AsGeV in I4mm by TM (remark: doubtful: the cell isn't fully relaxed) => unit cell volume 86.31 Å³, number of formula units Z 2
Cd3Hg3Mg2Se2Te6 in P1 by DFT (r2SCAN) => unit cell volume 534.5 Å³, number of formula units Z 1